First-principles data

compound  symmetry  case  method  remark  result
ZrTa2Fe3  P4/mmm  +2.4% biaxial strain in the (001) plane, other dimensions held  PBEsol+DMFT  -  electronic specific heat coefficient 42.468 mJ/(mol K²)
amorphous Al75Hf15Sr10 oxide  -  -  r2SCAN+rVV10  a learned potential made the glass  vibrational contribution to the entropy at 300 K 1.89 k_B per atom; zero-point energy 83.4 meV per atom
hexagonal Fe₃GeTe₂ (FGT)  P6₃/mmc, #194  two-dimensional (2D) nanosheet, 2-layer  PBEsol+DMFT  -  electronic specific heat coefficient 109.38 mJ/(mol K²)
hexagonal rhenium osmium boride Re₄Os₅B  P6̄m2, #187  -  r2SCAN, quasi-harmonic to first order, at constant pressure, with the electrons' part, if any  -  C_p(300 K) from r2SCAN 231 J/(mol K)
hexagonal GeSc₂Te  P6₃/mmc, #194  -  r²SCAN  -  E above hull 0.0 meV per atom; E_coh 4.76 eV per atom; DOS at E_F 0.15 per eV per atom; γ_band 1.40 mJ/(mol K²); density 5.14 g/cm^3; spin-orbit-corrected formation energy per atom -1.200 eV per atom
trigonal Ni₂CuAl₃ intermetallic  P3̄m1, #164  in the Pd₂CuAl₃ lattice  PBEsol+DMFT  -  electronic specific heat coefficient 4.728 mJ/(mol K²)
orthorhombic CuNa₂S₄Sb  Amm2, #38  +3% equibiaxial strain in (001), other strain components zero  PBEsol+DMFT  -  electronic specific heat coefficient 10.096 mJ/(mol K²)
V6AlAs  Pm-3  -  r²SCAN  -  E above hull 50 meV per atom; E_coh 4.66 eV per atom; DOS at E_F 1.24 per eV per atom; γ_band 23.36 mJ/(mol K²); density 6.33 g/cm^3
trigonal As₂C₂TaTi₃  P3m1, #156  -  r²SCAN  -  E above hull 31 meV per atom; E_coh 6.32 eV per atom; DOS at E_F 0.48 per eV per atom; γ_band 9.12 mJ/(mol K²); density 7.67 g/cm^3; spin-orbit-corrected formation energy per atom -0.952 eV per atom
orthorhombic Ru₂PdAl₃ intermetallic  Cmmm, #65  -  PBEsol+DMFT  -  electronic specific heat coefficient 2.964 mJ/(mol K²)
monoclinic Li₂BeH₄ (lithium tetrahydroberyllate)  P2₁/c, #14  -  r²SCAN  -  vibrational entropy S_vib at T = 50 K 2.8 J/(mol K); vibrational entropy S_vib at T = 100 K 14.0 J/(mol K); vibrational entropy S_vib at T = 200 K 44.1 J/(mol K); vibrational entropy S_vib at T = 298 K 73.5 J/(mol K); vibrational entropy S_vib at T = 600 K 147.7 J/(mol K); vibrational entropy S_vib at T = 1000 K 219.8 J/(mol K)
monoclinic Nb₃Mn₈Zn intermetallic  Cm, #8  -  r²SCAN  -  E_coh 3.88 eV per atom; DOS at E_F 0.67 per eV per atom; γ_band 19.1 mJ/(mol K²); density 7.54 g/cm^3
triclinic TaW₅Mo₃ intermetallic  P1̄, #2  -  r²SCAN  -  E above hull 17 meV per atom; E_coh 7.24 eV per atom; DOS at E_F 0.37 per eV per atom; γ_band 7.83 mJ/(mol K²); density 15.99 g/cm^3; spin-orbit-corrected formation energy per atom -0.046 eV per atom
monoclinic Ir₃Rh₃Al₈ intermetallic  Pm, #6  -  PBEsol+DMFT  -  electronic specific heat coefficient 17.08 mJ/(mol K²)
rhombohedral magnesium nickel arsenide MgNiAs  R3̄m, #166  -  r²SCAN  -  E above hull 31 meV per atom; E_coh 3.57 eV per atom; DOS at E_F 0.44 per eV per atom; γ_band 3.12 mJ/(mol K²); density 5.63 g/cm^3
SmAsSe  P4/nmm  -  r²SCAN  -  DOS at E_F 0.14 per eV per atom; γ_band 0.99 mJ/(mol K²); density 7.22 g/cm^3
tetragonal Mg₃CuAg₄ intermetallic  I4/mmm, #139  -  r²SCAN  -  E above hull 48 meV per atom; E_coh 2.68 eV per atom; DOS at E_F 0.28 per eV per atom; γ_band 5.20 mJ/(mol K²); density 6.95 g/cm^3
TlBa2NbO6  I4/m  -  r²SCAN  -  C_V,m at 50 K 58 J/(mol K); C_V,m at 100 K 119 J/(mol K); C_V,m at 200 K 183 J/(mol K); C_V,m at 298 K 211 J/(mol K); C_V,m at 600 K 238 J/(mol K); C_V,m at 1000 K 245 J/(mol K)
tetragonal scandium tantalum manganese boride Sc₂TaMn₅B₂  P4/mbm, #127  -  r²SCAN  -  E above hull 132 meV per atom; E_coh 4.71 eV per atom; DOS at E_F 0.46 per eV per atom; γ_band 10.9 mJ/(mol K²); density 7.22 g/cm^3; spin-orbit-corrected formation energy per atom -0.257 eV per atom
CaBiCr2O8  I-4m2  -  r²SCAN  -  E above hull 40 meV per atom; E_coh 4.93 eV per atom; DOS at E_F 0.27 per eV per atom; γ_band 7.6 mJ/(mol K²); density 4.81 g/cm^3; spin-orbit-corrected formation energy per atom -2.048 eV per atom
orthorhombic niobium vanadium boride NbV₂B₄  Immm, #71  -  r²SCAN  -  E above hull 13 meV per atom; E_coh 6.64 eV per atom; DOS at E_F 0.37 per eV per atom; γ_band 6.02 mJ/(mol K²); density 6.19 g/cm^3
hexagonal CaAg₂Al₃ intermetallic  P6/mmm, #191  -  r2SCAN, harmonic, at constant volume  -  molar heat capacity at constant volume at 298 K (harmonic, r²SCAN) 139.2 J/(mol K)
tetragonal lanthanum zinc titanium oxide La₂ZnTi₂O₈  P4̄m2, #115  -  r²SCAN  -  vibrational entropy S_vib at T = 50 K 17 J/(mol K); vibrational entropy S_vib at T = 100 K 66 J/(mol K); vibrational entropy S_vib at T = 200 K 178 J/(mol K); vibrational entropy S_vib at T = 298 K 270 J/(mol K); vibrational entropy S_vib at T = 600 K 469 J/(mol K); vibrational entropy S_vib at T = 1000 K 628 J/(mol K)
amorphous Si₀.₉Mg₀.₁O₁.₂₆₇N₀.₄₂₂  -  -  r2SCAN+rVV10  a learned potential made the glass  vibrational contribution to the entropy at 300 K 1.56 k_B per atom; zero-point energy 104 meV per atom
orthorhombic LaPdCu₂ intermetallic  Pmma, #51  -  a learned potential, quasi-harmonic to first order, at constant pressure, without any electrons' part, on a structure that the potential relaxed and DFT didn't  -  heat capacity at constant pressure at 300 K by a learned potential 98.4 J/(mol K)
orthorhombic Ba₄SrPd₂ intermetallic  Ima2, #46  -  r²SCAN  -  E above hull 74 meV per atom; E_coh 2.92 eV per atom; DOS at E_F 0.67 per eV per atom; γ_band 11.06 mJ/(mol K²); density 4.44 g/cm^3
amorphous Si₀.₅₇Ca₀.₄₃O₀.₉₃₈N₀.₄₂₁  -  -  r2SCAN+rVV10  a learned potential made the glass  vibrational contribution to the entropy at 300 K 1.91 k_B per atom; zero-point energy 89.0 meV per atom
orthorhombic niobium tungsten boride Nb₃W₂B₆  Cmmm, #65  -  r²SCAN  -  E above hull 4 meV per atom; E_coh 7.25 eV per atom; DOS at E_F 0.34 per eV per atom; γ_band 8.9 mJ/(mol K²); density 10.34 g/cm^3; spin-orbit-corrected formation energy per atom -0.659 eV per atom
tetragonal Sc₃Fe₂Cu intermetallic  P4/mmm, #123  -  PBEsol+DMFT  -  electronic specific heat coefficient 19.026 mJ/(mol K²)
ScCo4Zn  F-43m  +4.5% uniaxial strain along [111], other dimensions held  PBEsol+DMFT  -  electronic specific heat coefficient 76.26 mJ/(mol K²)
orthorhombic TiCu₄Zn intermetallic  Pmmm, #47  -  r²SCAN  -  E above hull 59 meV per atom; E_coh 3.69 eV per atom; DOS at E_F 0.47 per eV per atom; γ_band 6.60 mJ/(mol K²); density 8.07 g/cm^3
hexagonal cobalt copper phosphide Co₆CuP₄  P6̄m2, #187  -  r²SCAN  -  E above hull 19 meV per atom; E_coh 4.58 eV per atom; DOS at E_F 0.22 per eV per atom; γ_band 5.7 mJ/(mol K²); density 7.51 g/cm^3